Computed values

Formula  Symmetry  Case  Theory  Remark  Result  observed
La3AgGeSe7  P63  -  r²SCAN+rVV10  -  distance to the next valence band 0.00 eV  -
monoclinic Ag3P11  Cm, #8  -3% equibiaxial strain in (001)  DFT-r2SCAN  -  lattice constant a 12.63 Å; lattice constant b 7.347 Å; lattice constant c 6.708 Å; density 3.993 g/cm³; mean distance to the nearest neighbour 2.237 Å; shortest distance from Ag to its first shell of neighbours 2.456 Å  unstrained Ag3P11 (monoclinic, Cm): density 3.88 g/cm³ (X-ray density, X-ray diffraction)
monoclinic InAl2B3N6  Cm, #8  neutral interstitial boron (B(i)), 36 atoms per supercell  DFT-PBEsol  doubtful: the moment doesn't fit the electron count, so bands are partly filled on this k-mesh  net spin moment of the cell 0.700 μB; largest spin moment on one atom 0.062 μB  -
cubic Na4Al3Ge3O12Br  P-43n, #218  -  DFT-r2SCAN  -  nearest neighbours (Ge–O) 1.74 Å; nearest neighbours (Al–O) 1.75 Å; nearest neighbours (Na–O) 2.31 Å; nearest neighbours (Na–Br) 2.85 Å  -
hexagonal BaLa2Zn6  P6/mmm, #191  -  DFT-r2SCAN  -  electrons per atom (filled shells, Zn 3d) 10; band centre from the Fermi level (filled shells, Zn 3d) -7.27 eV  -
Np2OCl8  Immm  -  DFT-HSE06  -  calculated least direct gap 2.84 eV  -
Ti5Ga  Cmmm  -  DFT-r2SCAN  -  density of states within about 0.4 eV of the Fermi level 1.182 states/eV per atom; highest zone-centre vibration of the computed cell 263.9 cm⁻¹  -
monoclinic Ga2Te5 (digallium pentatelluride)  Cc, #9  n-type carriers  r²SCAN + SOC  The undoped crystal's own electrons and holes change the coefficient by 10 μV/K or more up to 10¹⁹ per cm³ at 900 K, and the second set's often at heavier doping and lower temperature too. Those values hang on the gap, and on giving electrons and holes the same relaxation time. r2SCAN usually makes a gap too narrow. HSE06 gives these bands a gap of 1.11 eV  highest power factor over relaxation time (300 K) 16 ×10¹⁰ W/(m K² s); highest power factor over relaxation time (600 K) 26 ×10¹⁰ W/(m K² s); highest power factor over relaxation time (900 K) 32 ×10¹⁰ W/(m K² s)  -
rhombohedral V2AuN  R-3m, #166  -  DFT-r2SCAN  -  volume 12.3 Å³/atom  -
monoclinic NaVSi2O6  C2/c, #15  -  DFT-r2SCAN  -  elastic constant C33 288 GPa; elastic constant C44 68.6 GPa; elastic constant C66 99.4 GPa  -
Li(110) on MoN(10−11) (δ-MoN structure)  -  -  r²SCAN+rVV10  -  spacing 1.27 Å  -
rhombohedral Ba2FeWO6  R-3m, #166  -  r²SCAN+U  -  mean electron mass 3.70 m_e  -